DFT results

r²SCAN+U and HSE06 predicts that Ti5O9 [P1] has a square of the largest thickness-shear coupling factor k of 4.2 %, a highest transverse thin-film piezoelectric coefficient e_31,f of 1.22 C/m2 and an energy-harvesting figure of merit FOM_max of 5.2 GPa.

r²SCAN+rVV10 and HSE06 gives ZnMnGa4Se8 [P-4] a square of the largest thickness-shear coupling factor k of 0.3 %, a highest transverse thin-film piezoelectric coefficient e_31,f of 0.11 C/m2 and an energy-harvesting figure of merit FOM_max of 0.14 GPa.